Calculated properties

AuCu3-type LaPd₃ by PBE → unit cell volume 75.71 Å³, number of formula units Z 1
tetragonal Hf₃In₂Al (space group P4/mmm) by AM05 → unit cell volume (6 atoms) 119.4 Å³, volume per atom 19.90 Å³
RbNaHfO3 (space group Cmcm) by r2SCAN+rVV10 → unit cell volume 391.4 Å³, number of formula units Z 4
cubic NbCo₂ (space group Fd3̄m) by PET-OMat-S (machine-learned potential) → unit cell volume 303.5 Å³, number of formula units Z 8, volume per atom 12.65 Å³
Ge7S5SeTe (space group R3m) by MACE-MPA-0 (machine-learned potential) → unit cell volume (hexagonal axes, Z = 3) 946.7 Å³
B5P2AsBi2 (space group C2) by optPBE-vdW → unit cell volume (20 atoms) 309.5 Å³, volume per atom 15.47 Å³
tetragonal ordered PbS₀.₂₅Te₀.₇₅ (space group P4/mmm) by PBEsol → unit cell volume (8 atoms) 253.3 Å³, volume per atom 31.66 Å³
monoclinic GeCO₄ (space group Cc) by PBE → unit cell volume 303.1 Å³, number of atoms in the cell 24